Computed values

compound, space group, theory, unit cell volume [Å³], number of atoms in the cell
monoclinic La2YScP4, "P2/m, monoclinic", r²SCAN, 194.4, 8